DFT results

We ran DFT (r2SCAN) on V4ZnC2Sb (space group P-6m2) and found that its bulk modulus K is 154 GPa.